Calculated properties

[r2SCAN meta-GGA] TiNiAl₅ (space group P4/mmm): average atomic basin volume of titanium from Bader analysis = 12.0 Å^3, average atomic basin volume of nickel from Bader analysis = 28.2 Å^3, average atomic basin volume of aluminum from Bader analysis = 13.3 Å^3
[PBEsol+D3] CaI2 (space group R-3m), neutral I vacancy, 36-atom cell (remark: doubtful: the run may have ended in a false, metastable or unconverged electronic or spin state): theoretical max. energy gap near E_F = 3.015 eV, theoretical gap between the highest occupied and lowest unoccupied levels = 0.000 eV; vs experiment: undoped CaI2 (P-3m1): band gap 6.0 eV
[r2SCAN meta-GGA] V₂NiSi (space group P4/mmm): R at λ = 450 nm = 51 %, R at λ = 550 nm = 53 %, R at λ = 633 nm = 58 %, R at λ = 650 nm = 59 %
[r2SCAN meta-GGA] Sc₃MgO (space group Pm3̄m): intraband plasma frequency Ω_p = 2.8 eV, root mean square electron velocity on the Fermi surface = 0.33 ×10⁶ m/s, N_↑(E_F) + N_↓(E_F) = 0.51 per eV per atom, electron–phonon coupling constant λ = 0.21, transport e-ph coupling strength (λ_tr) = 0.21, phonon energy at 50% of the integrated transport EPC strength λ_tr = 26 meV
[DFT-LDA] Ni₃Li (space group Pmm2): atomic volume = 10 Å^3/atom
[r2SCAN meta-GGA] VCu₂ (space group I4/mmm): ΔE_f = 0.1 eV/atom
[DFT-LDA] InTi4NiSe8 (space group F-43m): net spin moment = 0.1 Bohr magnetons per atom
[r2SCAN+rVV10 with HSE06 band edges] Ga4SbAs3 (space group P-43m), O on As's site, in the growth that favours it most: defect formation energy at the valence band maximum (q = +1) = 1.90 eV, defect formation energy at the valence band maximum (q = 0) = 2.46 eV, defect formation energy at the valence band maximum (q = -1) = 2.54 eV
[r2SCAN+rVV10 with HSE06 band edges] cubic GaSb (110)/orthorhombic CrSBr (001): E_v(GaSb) - E_v(CrSBr) = 1.45 eV, E_c(GaSb) - E_c(CrSBr) = 0.33 eV
[HSE06 with spin–orbit coupling] CdZn₄Te₄S (space group Imm2), electrons: Seebeck coefficient (1e+18 cm⁻³ doping, 600 K) = -329 μV K⁻¹, Seebeck coefficient (1e+19 cm⁻³ doping, 600 K) = -150 μV K⁻¹, Seebeck coefficient (1e+20 cm⁻³ doping, 600 K) = -54 μV K⁻¹
[r2SCAN meta-GGA] BaAlOsO₆ (space group P312): Os–O nearest-neighbor distance = 1.88 Å, Al–O nearest-neighbor distance = 1.89 Å, Ba–O nearest-neighbor distance = 2.71 Å
[r2SCAN+rVV10] tetragonal TaAs (001) deposited on tetragonal BaCu₂O₂ (001) (remark: this method failed a lab check: work of separation): work of separation (WoS) = 0.96 J m-2